[r²SCAN] Zr3Rh2Cu in P4/mmm: reflectance at 450 nm = 30 %, reflectance at 550 nm = 53 %, reflectance at 633 nm = 65 %, reflectance at 650 nm = 65 %
[r²SCAN] Ca5Zn4In in P4/mmm: reflectance at 450 nm = 58 %, reflectance at 550 nm = 55 %, reflectance at 633 nm = 49 %, reflectance at 650 nm = 50 %
[r²SCAN] hafnium zirconium nickel phosphide HfZr2Ni4P4 in #6: reflectance at 450 nm = 47 %, reflectance at 550 nm = 50 %, reflectance at 633 nm = 49 %, reflectance at 650 nm = 50 %
[r²SCAN] NbNi4Al3 in R-3m: reflectance at 450 nm = 49 %, reflectance at 550 nm = 48 %, reflectance at 633 nm = 48 %, reflectance at 650 nm = 48 %